DFT results

Formula; Space group; System; Theory; Remark; Result
C2H8Cl3CuN; C2/c; -; HSE06; -; calculated least direct gap 2.88 eV
Fe2Pt; P-3m1; -; PBEsol; -; volume 12.9 Å³ per atom
Sr3Ag2Br8; C2/m; -; r2SCAN+rVV10; -; "nearest neighbours (Ag–Br) 2.66 Å; nearest neighbours (Sr–Br) 3.03 Å"
Fe2Ni9Al; P4/mmm; -; r²SCAN; -; "plasma frequency 4.81 eV; rms Fermi velocity 4.52 ×10⁵ m/s; resistivity times mean free path 12.4 ×10⁻¹⁶ Ω m²; lowest plasma frequency 4.44 eV; highest plasma frequency 4.98 eV; resistivity times mean free path along best axis 11.7 ×10⁻¹⁶ Ω m²"
amorphous In14Sn8Se78; -; -; r2SCAN+rVV10; a learned potential made the glass; "harmonic heat capacity (100 K) 0.211 J/(g K); harmonic heat capacity (150 K) 0.246 J/(g K); harmonic heat capacity (200 K) 0.262 J/(g K); harmonic heat capacity (250 K) 0.270 J/(g K); harmonic heat capacity (300 K) 0.275 J/(g K); harmonic heat capacity (400 K) 0.280 J/(g K)"
C13H12BrCl2NO5; P-1; -; r2SCAN+rVV10; -; "electrons per atom (filled shells, N 2p) 3.0; band centre from the valence band top (filled shells, N 2p) -6.27 eV; electrons per atom (filled shells, Br 4p) 5.0; band centre from the valence band top (filled shells, Br 4p) -2.80 eV; electrons per atom (filled shells, Cl 3p) 5.0; band centre from the valence band top (filled shells, Cl 3p) -3.72 eV"
Y3SbO7; Cmcm; p-type carriers; HSE06+SOC; -; "Seebeck coefficient at 900 K (doping 1e+18 per cm³) 723 μV/K; Seebeck coefficient at 900 K (doping 1e+19 per cm³) 525 μV/K; Seebeck coefficient at 900 K (doping 1e+20 per cm³) 329 μV/K; Seebeck coefficient at 900 K (doping 1e+21 per cm³) 150 μV/K"
Mg2SeS; P4/mmm; -; r2SCAN+rVV10; -; bulk modulus 74 GPa
SnC6Si; Amm2; +2% uniaxial strain along [010]; rev-vdW-DF2; doubtful: the k-mesh, or the interpolation on it, may be too coarse; "reflectance at 589 nm 18.52 %; refractive index at 589 nm 2.117; extinction coefficient at 589 nm 0.823"
CaBeF4; I41/a; -; PBEsol; -; static dielectric constant 7.6
Cmcm BaPd (010)/Cmcm BaPdS2 (110) stack; -; -; r2SCAN+rVV10; -; "shortest distance across 2.33 Å; interface dipole -0.664 eV"
Ca2TiVO6; C2/m; -; r2SCAN+U; -; distance to the next valence band of its spin 1.29 eV
I-4 Cu2ZnGeTe4(001) on Im-3 IrAs3(100); -; -; r2SCAN+rVV10 with HSE06 band edges; -; "valence offset (film less substrate) -0.61 eV; conduction offset (film less substrate) -0.95 eV"
CuZn2InSe4; I-42m; -; r²SCAN; -; "elastic constant (C11) 84.7 GPa; elastic constant (C12) 52.4 GPa; elastic constant (C13) 52.7 GPa; elastic constant (C33) 85.3 GPa; elastic constant (C44) 37.5 GPa; elastic constant (C66) 36.6 GPa"
SrCaAgSb; F-43m; -; MACE-MPA-0 (machine-learned potential); -; "longitudinal speed of sound in a polycrystal 3.286 km/s; transverse speed of sound in a polycrystal 1.764 km/s; elastic Debye temperature 189.7 K"
P42/nmc HfO2(101) on I41/amd NbBO4(100); -; -; r2SCAN+rVV10 with HSE06 band edges; -; "valence offset (film less substrate) -0.330 eV; conduction offset (film less substrate) 1.67 eV"
Ga6NP2As3; P3m1; -; HSEsol; -; calculated band gap 0.00 eV
TlPdInCl6; P312; -; r2SCAN+rVV10; -; sizes of spin moments (with spin-orbit coupling, Pd) 1.23 μB
C20H20Cl2CoN4O10; P-1; -; r2SCAN+rVV10; -; "shear modulus 7.9 GPa; Young's modulus 21.0 GPa; Poisson ratio 0.33; density 1.79 g/cm³; hydrostatic bulk modulus 14.5 GPa; universal anisotropy index 9.0"
CsPuO4; P21/c; -; r2SCAN+U; -; volume 18.4 Å³ per atom
MgBe2Te3; Cc; Li on Mg's site, in the growth that favours it most; r2SCAN+rVV10 with HSE06 band edges; -; formation energy with Fermi level in mid gap -0.19 eV
P3221 SiO2 (01-11)/R-3c AlF3 (10-14) stack; -; -; r2SCAN+rVV10; -; shortest distance across 1.59 Å
Ag2CuF5; Pbam; -; r2SCAN+U; -; "field gradient Vzz (Ag) -10.4 ×10²¹ V/m²; field gradient's asymmetry (Ag) 0.23; field gradient Vzz (Cu) 26.0 ×10²¹ V/m²; field gradient's asymmetry (Cu) 0.24; quadrupole coupling size (Cu) 138 MHz; highest NQR line (Cu) 69.8 MHz"
In4GaP4As; I-4m2; -; mTASK; -; hole mass (harmonic mean over directions) 0.207 m_e